Compound & Space group & Theory & Visible transmittance T$_{vis}$ at a film thickness of 10 nm [%] & Width of the photon-energy range with hyperbolic dispersion [eV] & Average interband contribution to Im(ε) in the 800–2500 nm range \\
\hline
monoclinic Y$_{6}$As$_{2}$TeSe$_{3}$ & C2/m & r²SCAN+rVV10 & 79 & 0.00 & 17 \\
orthorhombic intermetallic Ca$_{6}$PdPt$_{2}$ & Immm & r2SCAN & 41 & 0.00 & 28 \\
orthorhombic intermetallic Ca$_{5}$LaAu$_{6}$ & Cmmm & r2SCAN & 65 & 0.00 & 19 \\
tetragonal calcium rhodium palladium boride (CaRhPd$_{2}$B) & P4/mmm & r2SCAN & 17 & 0.00 & 26 \\